First-principles data

| Crystal | Symmetry | Theory | Result |
|---|---|---|---|
| tetragonal InNbTa | I4mm, #107 | DFT (r2SCAN) | cell volume V 115.5 Å³; number of formula units Z 2 |
| cubic Be2Si | Fm-3m, #225 | PET-OMAD-S (machine-learned potential) | cell volume V 145.8 Å³; number of atoms in the cell 12; volume per atom 12.15 Å³ |